Q: What does PET-MAD-S 1.6 (machine-learned potential) give for tetragonal rubidium hydrogen sulfide (RbHS) (I4mm)?
A: The volume of the unit cell is 171.7 Å³ and the number of atoms in the cell is 6.

Task: estimate the PBEsol result for YScAl2N4 (R-3m).
Answer: conventional cell volume (hexagonal axes) 504.8 Å³ and number of formula units Z 6

Task: estimate the r2SCAN result for trigonal Hf2NiCu3AlGa (P3m1).
Answer: unit cell volume (16 atoms) 234.6 Å³

Task: estimate the BEEF-vdW result for orthorhombic titanium monotelluride (TiTe) (Pnma).
Answer: cell volume V 174.0 Å³ and number of formula units Z 4